Calculated properties

Cl on O's site in In3GaO6 [R-3] (site 18f at 0.02 0.2 0.4, in the growth that favours it most) was studied in r2SCAN with HSE06 band edges (remark: further charges may be stable), where its formation energy E_f of the defect with charge +1 for a Fermi level at the top of the valence band equals -1.29 eV and its formation energy E_f of the defect with charge 0 for a Fermi level at the top of the valence band equals 1.68 eV.
Within r2SCAN with HSE06 band edges, the Eu_Sr defect in GeO5Sr3 [No. 130] (Wyckoff position 4c at (0.25, 0.25, -0.01), growth conditions giving the defect its lowest formation energy) is found to have a formation energy E_f of the defect with charge +1 for a Fermi level at the top of the valence band of -2.21 eV and a formation energy E_f of the defect with charge 0 for a Fermi level at the top of the valence band of 0.38 eV.